First-principles data

Rb3Cr4F12 (R-3m)
functional: r2SCAN+U fit to orders
spin-wave bandwidth from exchange constants fitted to magnetic orderings: 74 meV
Weiss constant from a fit to ordered spin states: 150 K
spin wave stiffness coefficient from exchange constants fitted to spin configurations: 54 meV Å²

ScCrP (Pnma), nonmagnetic calculation
functional: DFT (r2SCAN)
modulus of elasticity in shear: 77 GPa
elastic modulus: 196 GPa

CrRuP (Pnma)
functional: DFT (r2SCAN)
crystal density: 7.63 g/cc
cohesion energy: 5.02 eV per atom

InGaPSb (P4mm)
functional: DFT (PBEsol)
single-crystal elastic constant C13: 37.56 GPa
single-crystal elastic constant C33: 76.47 GPa
single-crystal elastic constant C44: 10.10 GPa
polycrystalline Poisson's ratio ν (Hill average): 0.376
longitudinal sound speed in the polycrystalline material: 3.389 km s⁻¹
transverse elastic wave velocity in the polycrystal: 1.510 km s⁻¹

antifluorite sodium selenide (Fm3̄m), +1.5% uniaxial strain parallel to [001]
functional: DFT (PBEsol)
lowest zone-centre optic mode frequency (negative when imaginary): 155.8 cm^-1
directionally averaged lattice thermal conductivity κL at room temperature: 4.014 W/(m K)
lattice thermal conductivity perpendicular to the c axis at room temperature: 4.000 W/(m K)
κL along the c axis at room temperature: 4.042 W/(m K)
isotopically pure lattice thermal conductivity κ_pure at room temperature, averaged over x, y and z: 4.055 W/(m K)

Cd2STe (P3m1)
functional: PET-OMAD-S (machine-learned potential)
single-crystal elastic constant C44: 8.75 GPa
polycrystalline Poisson's ratio ν (Hill average): 0.384
longitudinal sound speed in the polycrystalline material: 3.408 km s⁻¹
transverse elastic wave velocity in the polycrystal: 1.478 km s⁻¹
Debye temperature ΘD from the average sound velocity: 161.4 K

PtAl₄ (I4/mmm)
functional: DFT (r2SCAN)
lowest zone-centre optic mode frequency (negative when imaginary): 79.53 cm^-1

AlSnO(BO₃) (Pnma), temperature: 300, mass of: Sn, mass: 207.2
functional: Boltzmann equation in r2SCAN, with Sn's mass set to 207.2
off-diagonal share of the phonon thermal conductivity at room temperature from r2SCAN Boltzmann transport with one atomic species assigned a different mass: 6 %
four-phonon scattering fraction for heat-carrying modes at room temperature from the Boltzmann transport equation with r2SCAN and an altered atomic mass for one element: 5 %
phonon MFP at 50% κL accumulation at room temperature from the r2SCAN BTE with the atomic mass of one element modified: 65.2 nm